{"compound": "GeSi₁₃", "space_group": "#146", "method": "PET-OMAD-S (machine-learned potential)", "unit-cell volume (hexagonal axes) [Å³]": 848.4, "number of atoms in the cell": 42, "volume per atom [Å³]": 20.20}
{"compound": "Ca20PbHgSn6As6Se18", "space_group": "P-31m", "method": "r²SCAN+rVV10", "volume of the conventional unit cell (Z = 1) [Å³]": 1389, "volume per atom [Å³]": 26.72}
{"compound": "ZrHfCN", "space_group": "#123", "method": "PET-OMat-S (machine-learned potential)", "cell volume V [Å³]": 49.37, "number of formula units Z": 1, "volume per atom [Å³]": 12.34}
{"compound": "Ag₂InAlSe₄", "space_group": "#40", "method": "GGA-PBEsol", "unit cell volume [Å³]": 824.0, "number of formula units Z": 4, "volume per atom [Å³]": 25.75}
{"compound": "Al₂S₂Te", "space_group": "#12", "method": "rev-vdW-DF2", "cell volume (Z = 4) [Å³]": 468.2}
{"compound": "Nd₄Mg₃Os₂", "space_group": "#10", "method": "r²SCAN", "unit cell volume (Z = 1) [Å³]": 242.1, "volume per atom [Å³]": 26.90}
{"compound": "CsBaBi₆", "space_group": "#166", "method": "r²SCAN", "volume of the unit cell (hexagonal axes, Z = 6) [Å³]": 1905}
{"compound": "Tc₂Co₃Al", "space_group": "#65", "method": "r²SCAN", "volume of the conventional unit cell [Å³]": 151.3, "number of formula units Z": 2, "volume per atom [Å³]": 12.61}